DFT results

| crystal | space group | system | theory | remark | result |
|---|---|---|---|---|---|
| Li3ClI2 | Imm2 | +1.5% equibiaxial strain in (001), other strain components zero | PBEsol | - | static dielectric constant κ 5.4 |
| spinel-type K2Zn(CN)4 | - | - | revPBE | - | elastic stiffness constant C33 20.9 GPa; elastic stiffness constant C44 4.3 GPa; elastic stiffness constant C66 4.3 GPa |
| (010) Na3HoCl6 surface | P21/c | outermost layer Cl, subsurface Cl | r2SCAN+rVV10 | 4f levels left out | calculated surface bandgap E_g 5.61 eV |
| Zr2At3Br3 | P-62m | - | r2SCAN+rVV10 | - | avg. Bader vol. (Zr) 15.1 Å^3; avg. Bader vol. (At) 49.2 Å^3; avg. Bader vol. (Br) 38.9 Å^3 |
| Ba2LuPO6 | Fm-3m | +1.6% equibiaxial strain in (001), other strain components zero | optPBE-vdW | - | softest optical mode frequency at q = 0 (negative if unstable) 127.0 cm^-1 |
| Pt2SnSb3 | Pm | - | HSE06 | - | density of states within about 0.4 eV of the Fermi energy 0.226 states/eV per atom |
| La3AgSiSe7 | P63 | Zr(La) defect, under the most favorable growth conditions for the defect | r2SCAN with HSE06 band edges | - | formation energy (charge +1, Fermi level at VBM) 0.08 eV; formation energy (charge 0, Fermi level at VBM) 1.79 eV; formation energy (charge -1, Fermi level at VBM) 4.21 eV |
| CuGa2Te4 | I-42m | - | r2SCAN+rVV10 | metallic, and in good metals electrons carry most of the heat | K/G 2.28; compressional wave velocity 3.24 km s⁻¹; transverse sound velocity 1.70 km s⁻¹; average speed of sound 1.90 km s⁻¹; T_D 185 K; glass limit of κ_lat 0.39 W/(m·K) |